Computed values

HSE06 gives Be₃CdSe₂Te₂ in R3m a volume of the conventional unit cell (hexagonal axes, Z = 3) of 540.0 Å³.
HISS predicts that TaNi in P4/mmm has a volume of the unit cell of 27.73 Å³, a number of formula units Z of 1 and a volume per atom of 13.87 Å³.
HSE06 gives Cd₃Al₃Sb₃SO₂ in Cm a volume of the conventional unit cell of 576.1 Å³ and a number of atoms in the cell of 24.
r2SCAN gives Cs2Na2Tl2BiSb in Pm a cell volume V (Z = 1) of 325.1 Å³.
SevenNet-0 (machine-learned potential) predicts that SnZnO₂ in P3m1 has a unit-cell volume of 64.68 Å³ and a number of atoms in the cell of 4.
r2SCAN gives Fe₁₂GaSi₃ in R3̄m a unit cell volume (hexagonal axes, Z = 3) of 546.2 Å³.
PBEsol predicts that C49 TiSi2 in Cmcm has a conventional cell volume of 167.0 Å³ and a number of formula units Z of 4.
PBE gives CSiO4 in P63 a cell volume of 140.4 Å³, a number of formula units Z of 2 and a volume per atom of 11.70 Å³.
r2SCAN gives Zr3Pd4Ge2Si2 in Immm a cell volume V of 363.7 Å³ and a number of formula units Z of 2.
mBEEF gives Rh₂CdGa₃ in Fmmm a volume of the unit cell (24 atoms) of 427.9 Å³.
r2SCAN gives ZrB₂ (zirconium diboride) in Cmmm a cell volume (Z = 14) of 431.8 Å³.
PBE gives Ta2NbVO10 in Pm a unit cell volume (14 atoms) of 231.9 Å³.
PBE predicts that NaCoO₂ (sodium cobalt oxide) in P3̄m1 has a cell volume of 39.44 Å³ and a number of atoms in the cell of 4.
r2SCAN+U gives KVO₂ in I4̄2d a cell volume V of 250.7 Å³ and a number of atoms in the cell of 16.
PBEsol gives YInGe₂O₇ in C2 a volume of the unit cell of 294.8 Å³ and a number of formula units Z of 2.
rev-vdW-DF2 gives BNI in Aem2 a unit-cell volume of 965.3 Å³ and a number of formula units Z of 16.